DFT results

Crystal; Symmetry; lab value; Method; Remark; Calculated E_g [eV]
Ir2RhCo2; Cmcm; -; HISS; doubtful: the cell isn't fully relaxed; 0.00
K2CdZn2S4; #12; -; HSE06 hybrid DFT; -; 2.92
BaZrS3; #194; BaZrS3 (perovskite, Pnma): band gap = 1.73 eV (direct, UV-Vis and photoluminescence); HSE06 hybrid DFT; -; 0.61
Nd3Ni6Si2; #229; -; r2SCAN meta-GGA; 4f levels left out; 0.00